Computed values

As4 La2 Pd1 Pt3 in P-4m2, no. 115 | DFT (r2SCAN) | density of states at the Fermi level with spin-orbit coupling: 0.27 per eV per atom